DFT results

We ran r2SCAN meta-GGA on Ca3Rh2Ga4 (space group C2/m) and found that its C_abs/V of a small sphere in water (400–700 nm) is 23 μm²/μm³ and its C_abs/V of a small sphere in water (700–1350 nm) is 6.8 μm²/μm³.

When orthorhombic SrCaGa4 (space group Immm, #71) is calculated with r2SCAN meta-GGA, the C_abs/V of a small sphere in water (400–700 nm) is 15 μm²/μm³ and the C_abs/V of a small sphere in water (700–1350 nm) is 5.8 μm²/μm³.

We ran r2SCAN meta-GGA on tetragonal Na2Sr2Zn (space group I4/mmm, #139) and found that its C_abs/V of a small sphere in water (400–700 nm) is 75 μm²/μm³ and its C_abs/V of a small sphere in water (700–1350 nm) is 5.7 μm²/μm³.

We ran r2SCAN meta-GGA on tetragonal HfCo2Si2 (space group I4/mmm, #139) and found that its C_abs/V of a small sphere in water (400–700 nm) is 17 μm²/μm³ and its C_abs/V of a small sphere in water (700–1350 nm) is 6.3 μm²/μm³.

We ran r2SCAN meta-GGA on hexagonal La2Pd2AsP (space group P-6m2, #187) and found that its C_abs/V of a small sphere in water (400–700 nm) is 13 μm²/μm³ and its C_abs/V of a small sphere in water (700–1350 nm) is 1.7 μm²/μm³.

We ran r2SCAN meta-GGA on ScNiRu2Ga4 (space group R-3m) and found that its C_abs/V of a small sphere in water (400–700 nm) is 16 μm²/μm³ and its C_abs/V of a small sphere in water (700–1350 nm) is 4.5 μm²/μm³.

We ran r2SCAN meta-GGA on orthorhombic CaAgO2 (space group Cmmm, #65) and found that its C_abs/V of a small sphere in water (400–700 nm) is 42 μm²/μm³ and its C_abs/V of a small sphere in water (700–1350 nm) is 13 μm²/μm³.

When Mg2Pd3Au (space group Cmmm) is calculated with r2SCAN meta-GGA, the C_abs/V of a small sphere in water (400–700 nm) is 22 μm²/μm³ and the C_abs/V of a small sphere in water (700–1350 nm) is 5.3 μm²/μm³.

We ran r2SCAN meta-GGA on Fr2RbZnF6 (space group Fm-3m) and found that its C_abs/V of a small sphere in water (400–700 nm) is 9.3 μm²/μm³ and its C_abs/V of a small sphere in water (700–1350 nm) is 3.1 μm²/μm³.

We ran r2SCAN meta-GGA on Zn5In (space group C2/m) and found that its C_abs/V of a small sphere in water (400–700 nm) is 6.7 μm²/μm³ and its C_abs/V of a small sphere in water (700–1350 nm) is 2.4 μm²/μm³.

When Zr2TcTl (space group P4/mmm) is calculated with r2SCAN meta-GGA, the C_abs/V of a small sphere in water (400–700 nm) is 9.2 μm²/μm³ and the C_abs/V of a small sphere in water (700–1350 nm) is 3.1 μm²/μm³.

When trigonal Sc3ZrC2Sb2 (space group P3m1, #156) is calculated with r2SCAN meta-GGA, the C_abs/V of a small sphere in water (400–700 nm) is 19 μm²/μm³ and the C_abs/V of a small sphere in water (700–1350 nm) is 4.2 μm²/μm³.